{"compound": "GaSe2", "space_group": "P1", "method": "HSE06 + spin-orbit coupling", "intrinsic σ/τ along the most conductive axis at 900 K [×10¹⁸ per Ω m s]": 0.0013, "second-largest eigenvalue of the σ/τ tensor at zero doping and 900 K [×10¹⁸ per Ω m s]": 0.00051, "lowest principal conductivity over scattering time at 900 K without doping [×10¹⁸ per Ω m s]": 0.00027}
{"compound": "PdSe (palladium(II) selenide)", "space_group": "P42/m", "method": "r²SCAN + spin-orbit coupling", "remark": "The undoped crystal's own electrons and holes change the coefficient by 10 μV/K or more up to 10²⁰ per cm³ at 300 K, up to 10²¹ at 600 K and up to 10²¹ at 900 K, and the second set's often at heavier doping and lower temperature too. Those values, of which some even have their sign reversed, hang on the overlap, and on giving electrons and holes the same relaxation time. r2SCAN can close a real gap. HSE06 gives these bands a gap of 0.29 eV", "undoped electrical conductivity over relaxation time along the a axis at 300 K [×10¹⁸ per Ω m s]": 5.3, "undoped electrical conductivity over relaxation time along the a axis at 600 K [×10¹⁸ per Ω m s]": 8.5, "undoped electrical conductivity over relaxation time along the a axis at 900 K [×10¹⁸ per Ω m s]": 13, "conductivity-to-relaxation-time ratio (undoped, c direction, 300 K) [×10¹⁸ per Ω m s]": 5.6, "conductivity-to-relaxation-time ratio (undoped, c direction, 600 K) [×10¹⁸ per Ω m s]": 8.0, "conductivity-to-relaxation-time ratio (undoped, c direction, 900 K) [×10¹⁸ per Ω m s]": 11}
{"compound": "K2AgSb", "space_group": "Cmcm", "method": "r²SCAN + spin-orbit coupling", "remark": "The undoped crystal's own electrons and holes change the coefficient by 10 μV/K or more up to 10¹⁸ per cm³ at 900 K, and the second set's often at heavier doping and lower temperature too. Those values hang on the gap, and on giving electrons and holes the same relaxation time. r2SCAN usually makes a gap too narrow. HSE06 gives these bands a gap of 1.67 eV", "undoped electrical conductivity over relaxation time along the a axis at 900 K [×10¹⁸ per Ω m s]": 0.00091, "intrinsic b-axis conductivity per unit relaxation time (σb/τ) at T = 900 K [×10¹⁸ per Ω m s]": 0.00085, "conductivity-to-relaxation-time ratio (undoped, c direction, 900 K) [×10¹⁸ per Ω m s]": 0.0034}
{"compound": "Cs2U2O7 (cesium diuranate)", "space_group": "C2/m", "method": "r²SCAN + spin-orbit coupling", "remark": "The undoped crystal's own electrons and holes change the coefficient by 10 μV/K or more up to 10¹⁸ per cm³ at 900 K, and the second set's often at heavier doping and lower temperature too. Those values hang on the gap, and on giving electrons and holes the same relaxation time. r2SCAN usually makes a gap too narrow. HSE06 gives these bands a gap of 2.96 eV", "intrinsic σ/τ at 900 K [×10¹⁸ per Ω m s]": 0.0015}
{"compound": "TmPdAs", "space_group": "Pnma", "method": "r²SCAN + spin-orbit coupling", "remark": "The undoped crystal's own electrons and holes change the coefficient by 10 μV/K or more up to 10¹⁹ per cm³ at 300 K, up to 10²⁰ at 600 K and up to 10²⁰ at 900 K, and the second set's often at heavier doping and lower temperature too. Those values, of which some even have their sign reversed, hang on the gap, and on giving electrons and holes the same relaxation time. r2SCAN usually makes a gap too narrow. In the DFT code and without spin-orbit coupling, HSE06 gives these bands no gap", "conductivity-to-relaxation-time ratio (undoped, c direction, 300 K) [×10¹⁸ per Ω m s]": 1.7, "conductivity-to-relaxation-time ratio (undoped, c direction, 600 K) [×10¹⁸ per Ω m s]": 5.0, "conductivity-to-relaxation-time ratio (undoped, c direction, 900 K) [×10¹⁸ per Ω m s]": 8.8}
{"compound": "CuAu-ordered copper indium sulfide", "space_group": "P-4m2", "method": "HSE06 + spin-orbit coupling", "undoped electrical conductivity over relaxation time along the a axis at 600 K [×10¹⁸ per Ω m s]": 9.4e-05, "undoped electrical conductivity over relaxation time along the a axis at 900 K [×10¹⁸ per Ω m s]": 0.0068, "conductivity-to-relaxation-time ratio (undoped, c direction, 600 K) [×10¹⁸ per Ω m s]": 0.00010, "conductivity-to-relaxation-time ratio (undoped, c direction, 900 K) [×10¹⁸ per Ω m s]": 0.0071}
{"compound": "TbCuPb", "space_group": "P63mc", "method": "r²SCAN + spin-orbit coupling", "remark": "The undoped crystal's own electrons and holes change the coefficient by 10 μV/K or more up to 10²⁰ per cm³ at 300 K, up to 10²⁰ at 600 K and up to 10²¹ at 900 K, and the second set's often at heavier doping and lower temperature too. Those values, of which some even have their sign reversed, hang on the overlap, and on giving electrons and holes the same relaxation time. r2SCAN can close a real gap. In the DFT code and without spin-orbit coupling, HSE06 gives these bands no gap", "intrinsic σ/τ at 300 K [×10¹⁸ per Ω m s]": 68, "intrinsic σ/τ at 600 K [×10¹⁸ per Ω m s]": 68, "intrinsic σ/τ at 900 K [×10¹⁸ per Ω m s]": 69}
{"compound": "Ag8SF6", "space_group": "R-3", "method": "r²SCAN + spin-orbit coupling", "remark": "The undoped crystal's own electrons and holes change the coefficient by 10 μV/K or more up to 10¹⁸ per cm³ at 300 K, up to 10²⁰ at 600 K and up to 10²⁰ at 900 K, and the second set's often at heavier doping and lower temperature too. Those values, of which some even have their sign reversed, hang on the gap, and on giving electrons and holes the same relaxation time. r2SCAN usually makes a gap too narrow. HSE06 gives these bands a gap of 1.08 eV", "intrinsic σ/τ at 300 K [×10¹⁸ per Ω m s]": 0.0073, "intrinsic σ/τ at 600 K [×10¹⁸ per Ω m s]": 0.40, "intrinsic σ/τ at 900 K [×10¹⁸ per Ω m s]": 1.8}